{"compound": "inverse Heusler Fe2CoSi", "space_group": "F-43m", "method": "r²SCAN+D4", "spin moment of iron [μ_B]": 2.80, "spin moment of cobalt [μ_B]": 1.18}
{"compound": "Sr-122 (SrFe2As2)", "space_group": "I4/mmm", "method": "HSE", "spin moment of iron [μ_B]": 3.24, "observed": "ordered moment 0.94 μB (for Fe)"}